First-principles data

HSE06+D3(BJ) predicts that triclinic Pt<sub>2</sub>NiPdS<sub>8</sub> (P-1) has a cell volume (Z = 1) of 194.0 Å³. r2SCAN predicts that YNi48Rh15 (P-6m2) has a volume of the unit cell of 745.6 Å³ and a number of formula units Z of 1. PET-OMat-S (machine-learned potential) gives trigonal WMoAl<sub>10</sub> (P312) a volume of the unit cell of 184.6 Å³ and a number of formula units Z of 1. HSE06 gives tetragonal HfWSi (P4/nmm) a unit cell volume of 100.7 Å³ and a number of formula units Z of 2. r2SCAN+rVV10 predicts that tetragonal Pd<sub>8</sub>Si (I4/mmm) has a unit cell volume of 258.3 Å³, a number of atoms in the cell of 18 and a volume per atom of 14.35 Å³. LDA gives cubic Mg<sub>3</sub>ZnO<sub>4</sub> (Pm-3m) a unit cell volume of 74.67 Å³, a number of formula units Z of 1 and a volume per atom of 9.333 Å³. PET-MAD-S 1.6 (machine-learned potential) gives NaLiCl2 (P4/mmm) a unit cell volume of 78.51 Å³, a number of formula units Z of 1 and a volume per atom of 19.63 Å³. PET-OMAD-S (machine-learned potential) predicts that Ti2Mo2CN (Imm2) has a volume of the conventional unit cell of 146.4 Å³, a number of atoms in the cell of 12 and a volume per atom of 12.20 Å³. vdW-DF3-opt1 predicts that cubic YGe (F-43m) has a unit cell volume of 265.9 Å³ and a number of atoms in the cell of 8. r2SCAN predicts that hexagonal LaCl<sub>3</sub> has a cell volume V of 215.0 Å³ and a number of atoms in the cell of 8. rVV10 predicts that Zr2TiTe6 (R-3) has a unit cell volume (hexagonal axes) of 817.8 Å³ and a number of formula units Z of 3. r2SCAN predicts that tetragonal Pb<sub>4</sub>SeTe<sub>3</sub> (P4/mmm) has a unit cell volume of 268.9 Å³ and a number of formula units Z of 1. PET-OMat-S (machine-learned potential) predicts that orthorhombic OsPt<sub>2</sub> (Immm) has a unit cell volume of 90.61 Å³, a number of atoms in the cell of 6 and a volume per atom of 15.10 Å³. r2SCAN predicts that hexagonal Zr<sub>3</sub>Nb<sub>2</sub>Ge<sub>3</sub> (P6<sub>3</sub>/mcm) has a cell volume V of 297.6 Å³ and a number of atoms in the cell of 16. r2SCAN+rVV10 gives triclinic C<sub>20</sub>H<sub>14</sub>N<sub>2</sub>O<sub>2</sub> (P-1) a unit cell volume of 703.0 Å³ and a number of formula units Z of 2. SevenNet-0 (machine-learned potential) gives MgPt2Zn2Ga2 (R-3m) a conventional cell volume (hexagonal axes, Z = 3) of 343.3 Å³.